Calculated properties

At the r2SCAN meta-GGA level, TaNbW2O8 in #35 shows a volume of the conventional unit cell of 277.0 Å³ and a number of formula units Z of 2.

At the HSE06+D3 level, BeGeP2 in #122 shows a volume of the conventional unit cell of 268.0 Å³ and a number of atoms in the cell of 16.

At the PET-MAD-S 1.6 (machine-learned potential) level, BaSrV2O7 in C2 shows a volume of the conventional unit cell of 379.6 Å³ and a number of atoms in the cell of 22.

At the DFT (PBE) level, dinickel silicide in #139 shows a volume of the conventional unit cell (Z = 2) of 66.06 Å³.

According to HSEsol, gaspéite (nickel carbonate) has a volume of the conventional unit cell (hexagonal axes) of 261.0 Å³ and a number of atoms in the cell of 30.

At the MACE-MPA-0 (machine-learned potential) level, Au2Sn in #139 shows a volume of the conventional unit cell of 124.2 Å³ and a number of atoms in the cell of 6.

At the DFT (PBEsol) level, LaYTa2O8 in #3 shows a volume of the conventional unit cell of 154.2 Å³ and a number of atoms in the cell of 12.

According to SevenNet-l3i5 (machine-learned potential), MgMn4O8 in #166 has a volume of the conventional unit cell (hexagonal axes) of 461.8 Å³ and a number of formula units Z of 3.

According to DFT (PBEsol), Na2HgO2 in #139 has a volume of the conventional unit cell (10 atoms) of 154.4 Å³.

According to r2SCAN meta-GGA, PdPtBe4 in #123 has a volume of the conventional unit cell (Z = 1) of 62.04 Å³.

According to r2SCAN+rVV10, LuPoBr in #59 has a volume of the conventional unit cell of 205.9 Å³, a number of formula units Z of 2 and a volume per atom of 34.31 Å³.

According to DFT (PBE), Sn2GeTe3 in #164 has a volume of the conventional unit cell of 186.2 Å³ and a number of formula units Z of 1.